Simulation summary

Calculations on Cd6HgTe7 in R3m with PET-OMat-S (machine-learned potential) yield a unit cell volume (hexagonal axes, 42 atoms) of 1531 Å³ and a volume per atom of 36.46 Å³.

With GGA-PBEsol, we obtain for wurtzite GaSb in #186 a unit cell volume (4 atoms) of 114.3 Å³.

With r²SCAN+rVV10, we obtain for CoS2 in Pnnm a unit cell volume of 85.38 Å³ and a number of formula units Z of 2.

With r²SCAN, we obtain for galena (PbS) a unit cell volume of 213.2 Å³ and a number of formula units Z of 4.

Calculations on wurtzite BAs with PET-OMAD-S+D3(BJ) (machine-learned potential) yield a unit cell volume of 53.30 Å³, a number of atoms in the cell of 4 and a volume per atom of 13.33 Å³.

Calculations on SiPNCl$_6$ in #2 with r²SCAN+rVV10 yield a unit cell volume of 434.3 Å³ and a number of formula units Z of 2.

With HSE06, we obtain for SrCuF4 in I4/mcm a unit cell volume of 344.6 Å³ and a number of atoms in the cell of 24.

With PET-OMat-S+D3(BJ) (machine-learned potential), we obtain for Ga3Al3P5As in P3m1 a unit cell volume of 247.8 Å³ and a number of formula units Z of 1.

Calculations on MgNaAs in #216 with LDA yield a unit cell volume of 263.1 Å³, a number of atoms in the cell of 12 and a volume per atom of 21.93 Å³.

With r²SCAN, we obtain for Co$_3$Nb$_4$ in #191 a unit cell volume of 100.9 Å³ and a number of atoms in the cell of 7.

With PBEsol+D3, we obtain for Sn$_2$CaO$_5$ in #15 a unit cell volume of 443.4 Å³ and a number of atoms in the cell of 32.

With LDA, we obtain for L12 AlCu3 in Pm-3m a unit cell volume of 46.21 Å³ and a number of formula units Z of 1.